DFT results

We ran r2SCAN shifted to the HSE06 gap on Al2Sn2S5 (space group Pna2_1) and found that its long-wavelength limit of the optical refractive index n∞ is 2.62, its electronic dielectric constant is 6.85, its refractive index at a wavelength of 589 nm is 2.92, its birefringence Δn at long wavelengths is 0.123, its birefringence at 589 nm is 0.276 and its E_onset (direct absorption, α = 1/μm) is 2.49 eV.
We ran r2SCAN shifted to the HSE06 gap on SrAg2O4 (space group I41/a) and found that its computed energy difference ΔE (absorption onset minus band gap) is 0.20 eV, its E_onset (direct absorption, α = 10/μm) is 3.06 eV, its α_direct at λ = 589 nm is 0.00 per μm and its ideal solar cell efficiency η (thickness L = 0.5 μm, direct absorption) is 8.6 %.
We ran r2SCAN+U on SrMnAsO6 (space group P312) and found that its site-resolved magnetic moment (Mn) is 2.42 Bohr magnetons and its site-resolved magnetic moment (O) is -0.12 Bohr magnetons.
When Mg3Ni2Ga (space group Fd-3m) is calculated with DFT-r2SCAN, the Fermi-level DOS projected onto Ni 3d orbitals (per eV per Ni atom) is 0.57, the Fermi-level DOS projected onto Ga 4s orbitals (per eV per Ga atom) is 0.071 and the Fermi-level DOS projected onto Ga 4p orbitals (per eV per Ga atom) is 0.42.
When KGeH (space group P2_1/m) (T/K = 300) is calculated with r2SCAN+rVV10, the a-axis lattice thermal conductivity of a single 100 nm grain is 1.7 W/m·K, the phonon thermal conductivity in the b direction inside one 100 nm grain is 3.2 W/m·K and the intragrain lattice thermal conductivity along c for a grain size of 100 nm is 1.5 W/m·K.
When NiRhCu2 (space group P4mm) is calculated with DFT-r2SCAN, the perceptual lightness L* is 87, the a* value is -1, the CIELAB b* (+ yellow, − blue) is 5 and the C* is 5.
We ran r2SCAN+U on nickel rhodite (space group Imma) and found that its bulk modulus K is 192 GPa.
When LuVO3 (space group Pnma) is calculated with r2SCAN+U, the vibrational Helmholtz free energy at 50 K is 66 meV per atom, the vibrational Helmholtz free energy at 100 K is 64 meV per atom, the vibrational Helmholtz free energy at 200 K is 56 meV per atom, the vibrational Helmholtz free energy at 298 K is 40 meV per atom, the vibrational Helmholtz free energy at 600 K is -46 meV per atom and the vibrational Helmholtz free energy at 1000 K is -214 meV per atom.